Calculated properties

ScTiO2(BO3) [Cc, #9] | HSE | theoretical direct band gap 4.36 eV | mass density 3.77 g/cm³ | formation energy with respect to competing phases 42 meV atom⁻¹